Q: What does r2SCAN meta-GGA give for Rh5 Si1 Zr1 (P4/mmm)?
A: The plasma frequency is 4.90 eV, the √⟨v_F²⟩ is 4.72 ×10⁵ m/s, the ρ0λ product is 10.5 ×10⁻¹⁶ Ω m², the min. plasma freq. is 4.55 eV, the maximum Drude plasma frequency is 5.06 eV and the ρλ product along the best axis is 9.96 ×10⁻¹⁶ Ω m².

Q: What does r2SCAN+rVV10 give for Ca1 Hf1 Sb3 Zn1 (P21/m)?
A: The plasma frequency is 3.16 eV, the √⟨v_F²⟩ is 6.29 ×10⁵ m/s, the ρ0λ product is 32.2 ×10⁻¹⁶ Ω m², the min. plasma freq. is 2.13 eV, the maximum Drude plasma frequency is 3.59 eV and the ρλ product along the best axis is 24.5 ×10⁻¹⁶ Ω m².

Q: What does r2SCAN meta-GGA give for MgZr3Co8 (R3m)?
A: The plasma frequency is 2.78 eV, the √⟨v_F²⟩ is 1.99 ×10⁵ m/s, the ρ0λ product is 16.0 ×10⁻¹⁶ Ω m², the min. plasma freq. is 2.65 eV, the maximum Drude plasma frequency is 2.84 eV and the ρλ product along the best axis is 15.3 ×10⁻¹⁶ Ω m².

Task: estimate the r2SCAN meta-GGA result for As4 Ca1 Pd6 (P-6m2).
Answer: plasma frequency 3.41 eV, √⟨v_F²⟩ 3.87 ×10⁵ m/s, ρ0λ product 17.5 ×10⁻¹⁶ Ω m², min. plasma freq. 3.04 eV, maximum Drude plasma frequency 4.06 eV and ρλ product along the best axis 13.3 ×10⁻¹⁶ Ω m²

Q: What does r2SCAN meta-GGA give for Pd6PtBi (P4/mmm)?
A: The plasma frequency is 3.87 eV, the √⟨v_F²⟩ is 3.03 ×10⁵ m/s, the ρ0λ product is 11.9 ×10⁻¹⁶ Ω m², the min. plasma freq. is 3.83 eV, the maximum Drude plasma frequency is 3.95 eV and the ρλ product along the best axis is 10.9 ×10⁻¹⁶ Ω m².

Task: estimate the r2SCAN meta-GGA result for Ti5Nb5Mo2 (C2/m).
Answer: plasma frequency 2.73 eV, √⟨v_F²⟩ 1.99 ×10⁵ m/s, ρ0λ product 14.8 ×10⁻¹⁶ Ω m², min. plasma freq. 2.41 eV, maximum Drude plasma frequency 3.13 eV and ρλ product along the best axis 12.5 ×10⁻¹⁶ Ω m²

Q: What does r2SCAN meta-GGA give for Ca1 Co4 P4 Y1 (P4/mmm)?
A: The plasma frequency is 3.97 eV, the √⟨v_F²⟩ is 4.70 ×10⁵ m/s, the ρ0λ product is 15.4 ×10⁻¹⁶ Ω m², the min. plasma freq. is 3.78 eV, the maximum Drude plasma frequency is 4.33 eV and the ρλ product along the best axis is 12.9 ×10⁻¹⁶ Ω m².

Q: What does r2SCAN meta-GGA give for La1 P1 Pt1 (I41md)?
A: The plasma frequency is 2.51 eV, the √⟨v_F²⟩ is 3.54 ×10⁵ m/s, the ρ0λ product is 30.5 ×10⁻¹⁶ Ω m², the min. plasma freq. is 1.85 eV, the maximum Drude plasma frequency is 2.78 eV and the ρλ product along the best axis is 24.5 ×10⁻¹⁶ Ω m².